Computed values

| crystal | space group | functional | result |
|---|---|---|---|
| ordered Sr₁.₇₅Ca₀.₂₅P | R3m | r2SCAN+D3(BJ) | volume per atom 40.9 A^3/atom |
| ordered Sn₀.₂₅Si₀.₇₅S₂ | C2 | MACE-MPA-0 (machine-learned potential) | G_VRH 15.17 GPa; polycrystalline Young's modulus (Hill) 37.58 GPa; VRH Poisson's ratio 0.239; aggregate compressional wave velocity VP 4.154 km/s; speed of sound (shear waves, polycrystal) 2.433 km/s; Debye temperature from elastic constants 275.4 K |